DFT results

crystal, method, remark, mass density [g/cm^3], modulus of elasticity [GPa], average coordination number, average bond length d_avg [Å], formation energy relative to the pure elements [eV per atom]
amorphous Sb39Ge29S32, r2SCAN+rVV10, a learned potential made the glass, 4.793, 34.4, 3.05, 2.576, -0.0375